With DFT (r2SCAN), we obtain for Ga3 Y3 Zn8 (space group Immm) a permittivity at 633 nm (ε1) of -6.8 and a permittivity at 633 nm (ε2) of 21.
Calculations on BaAg10Ga2 (space group Fmmm) with DFT (r2SCAN) yield a permittivity at 633 nm (ε1) of -18 and a permittivity at 633 nm (ε2) of 12.